{"formula": "NaK4Cl5", "sg": "R-3m, No. 166", "xc": "MACE-MPA-0 (machine-learned potential)", "volume of the unit cell (hexagonal axes) [Å³]": 920.6, "number of formula units Z": 3, "volume per atom [Å³]": 30.69}
{"formula": "CuAu-ordered Ga2SbAs", "xc": "DFT (PBEsol)", "volume of the unit cell [Å³]": 102.3, "number of formula units Z": 1}
{"formula": "CuLiO2", "sg": "Pnma, No. 62", "xc": "PBE0", "volume of the unit cell (16 atoms) [Å³]": 199.2}
{"formula": "Cu3Ni", "sg": "P-6m2, No. 187", "xc": "EAM (force field)", "volume of the unit cell [Å³]": 47.09, "number of formula units Z": 1}
{"formula": "A15 Ti3Sb", "xc": "DFT (PBE)", "volume of the unit cell (Z = 2) [Å³]": 142.0}
{"formula": "AlGaLa2S6", "sg": "C2/m, No. 12", "xc": "DFT (PBE)", "volume of the unit cell (20 atoms) [Å³]": 429.0}
{"formula": "RhCu2Al4", "sg": "R-3m", "xc": "r2SCAN meta-GGA", "volume of the unit cell (hexagonal axes) [Å³]": 299.8, "number of atoms in the cell": 21, "volume per atom [Å³]": 14.27}
{"formula": "Al2ScBiO6", "sg": "I-42m, No. 121", "xc": "PET-OMAD-S+D3(BJ) (machine-learned potential)", "volume of the unit cell (Z = 2) [Å³]": 196.4}